DFT results

- cubic Mn3Pb (Pm-3m): TM (remark: not the ground state) net moment per formula unit 9.30 μB
- triclinic Ag15CuB16O32 (P1): r²SCANh magnetic moment 0.00 μB/formula unit